Calculated properties

According to HSE06 with spin–orbit coupling, electrons in chalcopyrite BeSiN2 (I-42d) has a S (300 K, doping 1e+18 cm⁻³) of -381 μV K⁻¹, a S (300 K, doping 1e+19 cm⁻³) of -201 μV K⁻¹ and a S (300 K, doping 1e+20 cm⁻³) of -93 μV K⁻¹.
At the DFT (r2SCAN) level, hexagonal terbium indate (P6_3cm) shows a VB1–VB2 splitting of 0.00 eV.
According to r²SCAN+rVV10, TaMg2N2 (P6_3/mmc) has an average volume per atom of 12.4 A^3/atom.
According to DFT (r2SCAN), IrNiCo (Imm2) has an average atomic basin volume of cobalt from Bader analysis of 10.0 Å^3, an average atomic basin volume of nickel from Bader analysis of 10.2 Å^3 and an average atomic basin volume of iridium from Bader analysis of 16.1 Å^3.
At the DFT (r2SCAN) level, the (061) surface of Ta7Mo5 (Cmmm) shows an E_vac − E_F of 4.69 eV.
According to DFT (r2SCAN), Ag2AsPSe2 (Pmn2_1) (2/2 superlattice) has an average volume per atom of 24.1 A^3/atom.
At the DFT (r2SCAN) level, BeSiO3 (Ibam) (temperature: 300) shows a max. principal κ_L (300 K, BTE, r2SCAN) of 38.37 W/mK, an average lattice thermal conductivity κ_L at 300 K without isotope scattering (Boltzmann transport equation, r2SCAN) of 31.61 W/mK, a 4ph scattering rate Γ_4ph normalised by the total rate for heat-carrying modes at 300 K (BTE with r2SCAN force constants) of 8.5 %, a r2SCAN BTE mean free path Λ_50 at 50% thermal conductivity accumulation at 300 K of 95.1 nm, a lattice thermal conductivity κ_a at 300 K from r2SCAN BTE calculations of 38.37 W/mK and a κ_L along b at 300 K (r2SCAN, phonon BTE) of 25.85 W/mK.
At the DFT (r2SCAN) level, SbP4O12 (P-1) shows an energy above the convex hull of 48 meV atom⁻¹, a cohesive energy E_c of 4.98 eV per atom, a volumetric mass density of 3.12 g cm⁻³ and a formation enthalpy with spin-orbit coupling of -2.030 eV per atom.
According to hybrid DFT (HSE06), Sc on Ca's site in CaSc2O4 (Cmcm) has an E(+1/0) - E_VBM of 4.46 eV and an E_CBM - E(+1/0) of 0.03 eV.
According to HISS, a (100) film of Ga2Ni2Ca (~8 Å thick) has a theoretical band gap of 0.00 eV.
According to r²SCAN+rVV10, Ni2TaTe3 (P2_1/m) has a theoretical band gap of 0.00 eV.
At the DFT-PBEsol level, a neutral nitrogen interstitial in Zn3Co2Hf3 (P31m) (24 atoms per supercell, pure elements as reference) shows a formation enthalpy of -0.76 eV.